First-principles data

Crystal; Space group; measured; Method; Result
tetragonal BaAu₂Sn₄; P4₂/mnm; -; r²SCAN; "E_hull 116 meV/atom; cohesive energy per atom 3.47 eV per atom; total DOS at the Fermi energy 0.48 per eV per atom; bare Sommerfeld coefficient 7.84 mJ/(mol K²); mass per unit volume 9.00 g/cm^3; formation energy per atom including spin-orbit coupling -0.344 eV per atom"
CoMn2O4; I41/amd; -; r2SCAN+U; "Cv (T = 50 K) 13.3 J/(mol K); Cv (T = 100 K) 48.3 J/(mol K); Cv (T = 200 K) 103.6 J/(mol K); Cv (T = 298 K) 133.0 J/(mol K); Cv (T = 600 K) 162.4 J/(mol K); Cv (T = 1000 K) 170.1 J/(mol K)"
orthorhombic ordered V₂Ga₀.₅Al₀.₅; Cmmm; -; r²SCAN; "cohesive energy per atom 4.42 eV per atom; total DOS at the Fermi energy 0.82 per eV per atom; bare Sommerfeld coefficient 5.76 mJ/(mol K²); mass per unit volume 5.93 g/cm^3"
Y4Ga2S; C2/m; -; r²SCAN; "E_hull 35 meV/atom; cohesive energy per atom 4.68 eV per atom; total DOS at the Fermi energy 0.46 per eV per atom; bare Sommerfeld coefficient 7.63 mJ/(mol K²); mass per unit volume 5.07 g/cm^3"
monoclinic TaMo₂O₈; Cm; -; r2SCAN+U; "Cv (T = 50 K) 41 J/(mol K); Cv (T = 100 K) 98 J/(mol K); Cv (T = 200 K) 167 J/(mol K); Cv (T = 298 K) 204 J/(mol K); Cv (T = 600 K) 249 J/(mol K); Cv (T = 1000 K) 264 J/(mol K)"
bridgmanite (magnesium metasilicate) (MgSiO3); Pnma; heat capacity 79.88 J/(mol K) (perovskite (orthorhombic), 298 K); r²SCAN; "Cv (T = 50 K) 2.5 J/(mol K); Cv (T = 100 K) 17.0 J/(mol K); Cv (T = 200 K) 54.5 J/(mol K); Cv (T = 298 K) 80.5 J/(mol K); Cv (T = 600 K) 110.0 J/(mol K); Cv (T = 1000 K) 119.0 J/(mol K)"
trigonal PtNi₃Al₆; P3m1; -; PBEsol+DMFT; electronic heat capacity coefficient 6.22 mJ/(mol K²)
rhombohedral Pd₃In₂S₂; R3̄m; -; PBEsol+DMFT; electronic heat capacity coefficient 5.215 mJ/(mol K²)